Computed values

With DFT-r2SCAN, we obtain for Nb5Co3 (Im-3m) a net magnetic moment of 4.6 μB per formula unit.
With r2SCAN+rVV10, we obtain for Li8SiO6 (P6_3cm) a net magnetic moment of 0.00 μB per formula unit.
With DFT-r2SCAN, we obtain for Li2CdCoF7 (Ima2) a net magnetic moment of 0.00 μB per formula unit.
With r2SCAN+rVV10, we obtain for MnCo2B4 (Immm) (remark: other calculations of this phase find no net moment) a net magnetic moment of 2.11 μB per formula unit.
Calculations on Cd2AsCl2 (P2_1/c) with r2SCAN+rVV10 yield a net magnetic moment of 0.00 μB per formula unit.
Calculations on FrMnBi (P4/nmm) with SOGGA yield a net magnetic moment of 0.00 μB per formula unit.
Calculations on La2H4Te (P-3m1) with r2SCANh yield a net magnetic moment of 0.00 μB per formula unit.
Calculations on TeSO4 (Cc) with DFT-r2SCAN yield a net magnetic moment of 0.00 μB per formula unit.
Calculations on Sr2LuNi3O7 (Pmm2) with DFT-r2SCAN (remark: another spin order may be lower) yield a net magnetic moment of 4.19 μB per formula unit.
Calculations on Mg3Zn12SnS16 (I-43m) with DFT-r2SCAN yield a net magnetic moment of 0.00 μB per formula unit.
With TASK, we obtain for Rh2CoSb (I4/mmm) a net magnetic moment of 2.25 μB per formula unit.
With DFT-r2SCAN, we obtain for RbLiTiO3 (Cmcm) a net magnetic moment of 0.00 μB per formula unit.
Calculations on BaMnF5 (P2_12_12_1) with r2SCAN+rVV10 (remark: the magnetic order is undecided) yield a net magnetic moment of 4.00 μB per formula unit.
With DFT-HSE06, we obtain for LiNd2O3H (Immm) (remark: other calculations of this phase find no net moment) a net magnetic moment of 6.00 μB per formula unit.
With RPBE, we obtain for NbMnP (Pnma) (remark: other calculations of this phase find no net moment) a net magnetic moment of 1.00 μB per formula unit.
Calculations on MgPt2Ga2 (P-3m1) with DFT-r2SCAN yield a net magnetic moment of 0.00 μB per formula unit.